Computed values

- orthorhombic Hf2MoO6 (space group Pbcn), temperature: 300: r2SCAN+U (remark: without scattering by spins) largest eigenvalue of κ_lat (r2SCAN+U, phonon BTE, T = 300 K) 9.10 W/m-K, average lattice thermal conductivity of the isotopically pure crystal at room temperature (BTE, r2SCAN+U) 8.02 W/m-K, lattice thermal conductivity along the a axis at room temperature from the Boltzmann transport equation with r2SCAN+U 7.72 W/m-K, r2SCAN+U phonon thermal conductivity in the b direction at room temperature from the Boltzmann transport equation 6.92 W/m-K, c-axis lattice thermal conductivity at room temperature from the Boltzmann transport equation with r2SCAN+U 9.10 W/m-K